formula	symmetry	method	electron mass (at 9° from the normal to the ab plane) [m_e]	electron mass (at 9° from a) [m_e]	electron mass (along b) [m_e]
As2CaF13H	P2_1/c, No. 14	r²SCAN	1.1	1.1	1.2